Calculated properties

Ba2CuTaTe5 (space group Cmcm) by r2SCAN meta-GGA -> D$_{calc}$ 5.74 g/cc, E$_{hull}$ (compound itself excluded from the hull) 141 meV per atom, cohesive energy 4.03 eV per atom
CePtSb (space group #216) by r2SCAN+rVV10 shifted to the HSE06 gap -> refractive index in the long-wavelength limit 4.16, high-frequency dielectric constant 17.3, refractive index at 589 nm 4.89, energy at which direct absorption first reaches 1 per micrometre 1.03 eV, theoretical absorption onset relative to the band gap 0.14 eV, energy at which direct absorption first reaches 10 per micrometre 1.10 eV
C$_4$H$_6$N$_4$O$_2$ (space group #63) by r2SCAN+rVV10 -> 2p-projected electron count per C site in the occupied bands 2.1, occupied C 2p band center relative to the valence band maximum -6.25 eV, 1s-projected electron count per H site in the occupied bands 0.6, occupied H 1s band center relative to the valence band maximum -7.27 eV, 2p-projected electron count per O site in the occupied bands 4.7, occupied O 2p band center relative to the valence band maximum -3.18 eV
Fe$_3$Al$_4$ (space group #12) by r2SCAN meta-GGA -> stiffness coefficient c$_{44}$ 109 GPa, stiffness coefficient c$_{55}$ 106 GPa, stiffness coefficient c$_{66}$ 102 GPa, stiffness coefficient c$_{15}$ -7.0 GPa, stiffness coefficient c$_{25}$ -0.4 GPa, stiffness coefficient c$_{35}$ 3.8 GPa
Cs2F12NaSc3 (space group R-3m, #166) by r2SCAN meta-GGA -> Sc–F nearest-neighbor distance 1.96 Å, Na–F nearest-neighbor distance 2.30 Å, Cs–F nearest-neighbor distance 3.08 Å
BaSrPd2As2 (space group P-3m1) by r2SCAN+rVV10 -> plasma frequency 4.52 eV, RMS Fermi velocity 5.30 ×10⁵ m/s, ρ$_0$ × λ 17.1 ×10⁻¹⁶ Ω m², minimum plasma energy ħω_p 1.04 eV, maximum plasma frequency 5.49 eV, product of bulk resistivity and mean free path (ρ$_{0λ}$) along the optimal axis 12.2 ×10⁻¹⁶ Ω m²
Hf$_5$Fe$_4$Ge (space group #123) by GGA-PBEsol -> lowest zone-center optical phonon frequency (negative if imaginary) 18.49 1/cm
BaCuGa (space group C2/m) by r2SCAN meta-GGA -> D$_{calc}$ 5.58 g/cc, E$_{hull}$ (compound itself excluded from the hull) 19 meV per atom, cohesive energy 3.25 eV per atom, N(E$_F$) 0.72 per eV per atom
CuV$_5$O$_{12}$ (space group #5) by r2SCAN+U -> T$_{Curie}$ 22 K, mean-field transition temperature T$_{MF}$ 30 K, Weiss temperature 30 K, magnon bandwidth 14 meV, spin-wave exchange stiffness D 52 meV Å², exchange stiffness 0.17 pJ/m
Sb$_3$Se$_2$ (space group #166) by r2SCAN+rVV10 -> mean Bader basin volume V$_{Bader}$ of Sb 26.9 Å³, mean Bader basin volume V$_{Bader}$ of Se 28.9 Å³
Ag6HgF12 (space group R-3) by HSE06 hybrid DFT -> theoretical band gap 0.00 eV
Ba$_4$AmO$_5$ (space group #79) by r2SCAN meta-GGA -> 5p-projected electron count per Ba site in the occupied bands 5.8, barium 5p band centre (filled states only, Fermi level at zero) -13.71 eV, 6d-projected electron count per Am site in the occupied bands 1.1, americium 6d band centre (filled states only, Fermi level at zero) -4.02 eV, 5f-projected electron count per Am site in the occupied bands 6.7, americium 5f band centre (filled states only, Fermi level at zero) -0.34 eV
CaYV$_2$O$_6$ (space group #7) by r2SCAN+U -> DOS effective mass m$_d$* of the conduction band 8.6 m₀, conduction band effective density of states N$_c$ at 300 K 6.3e+20 cm⁻³, ΔE to next CB (same spin) 0.01 eV, effective mass (holes) 6.2 m₀, valence-band density-of-states effective mass 11 m₀, 300 K effective density of valence-band states N$_V$ 9e+20 cm⁻³
ScZrP (space group #189) by r2SCAN meta-GGA -> average Bader charge of Sc 1.32 e, average Bader charge of Zr 0.80 e, average Bader charge of P -2.12 e
BaUNpS$_6$ (space group #163) by r2SCAN+rVV10 -> separation of the two highest valence bands in the VBM spin channel 0.00 eV
BaMgSiS$_4$ (space group #11), hole carriers by HSE06 + SOC -> S (300 K, doping 1e+18 cm⁻³) 605 μV K⁻¹, S (300 K, doping 1e+19 cm⁻³) 408 μV K⁻¹, S (300 K, doping 1e+20 cm⁻³) 219 μV K⁻¹, S (300 K, doping 1e+21 cm⁻³) 61 μV K⁻¹